Computed values

Ca2Ag3 (P-3m1) was studied in GGA-PBEsol, where its volume of the unit cell (5 atoms) equals 126.8 Å³ and its volume per atom equals 25.36 Å³.
tetragonal V2CrCo9 (#123) was studied in r²SCAN, where its volume of the unit cell equals 124.8 Å³, its number of atoms in the cell equals 12 and its volume per atom equals 10.40 Å³.